First-principles data

r²SCAN gives the (2 1 0) facet of IrGa (P2_13, no. 198) an E_vac − E_F of 4.90 eV.

r²SCAN predicts that the (0001) facet of Nb3C2O2 (R-3m, no. 166) has an E_vac − E_F of 5.37 eV.

PBEsol gives the (1 0 0) facet of MgPb (Pmma, no. 51) (13.3 Å slab) an E_vac − E_F of 3.83 eV.

r²SCAN predicts that a (0001)-oriented film of HfTi3 (roughly 9 Å in thickness, outermost Hf sites occupied by Al) (remark: doubtful) has an E_vac − E_F of 4.24 eV.